BaCl6KY (P-6)
functional: r²SCANh
net magnetic moment: 0.00 μB/formula unit

CdMgSe5Zn3 (R3m)
functional: r²SCAN+rVV10
magnetic moment: 0.00 μB per formula unit

alpha-MoNiO4 (C2/m)
functional: r²SCAN+U
remark: the magnetic order is undecided
total magnetic moment per formula unit: 2.00 μB

AlMnPb (I4mm)
functional: LDA (VWN)
remark: another spin order may be lower
magnetic moment: 2.95 μB per formula unit

Cr4La3O12Sr (Cm)
functional: r2SCAN
net magnetisation per formula unit: 0.00 μB

Al3O6Ti (R3)
functional: rev-vdW-DF2
remark: another spin order may be lower
magnetic moment: 1.0 μB/formula unit

Cl2GeS (Pnna)
functional: r²SCAN+rVV10
magnetic moment: 0.00 μB per formula unit

CoNiPdPt (Pmmm)
functional: PBEsol
remark: another spin order may be lower
magnetic moment: 3.42 μB/formula unit